First-principles data

C-type Sc2O3, vacancy on the Sc sublattice (VSc); HSE06 (remark: shallow levels aren't counted); minimum stable charge: -3 e
zircon (ZrSiO4), vacancy-F pair (VSi–FO); HSE06 (remark: F_O–v_Si can rearrange into a lower defect; shallow levels aren't counted); minimum stable charge: -3 e
HfZrO4 (Pc), Mg on Hf's site next to Si on Hf's site, an ordered alloy; HSE06 (remark: some electrons of Mg_Hf–Si_Hf(-4) may be the host's own; Mg_Hf–Si_Hf(-4) may not be converged; shallow levels aren't counted); minimum stable charge: -4 e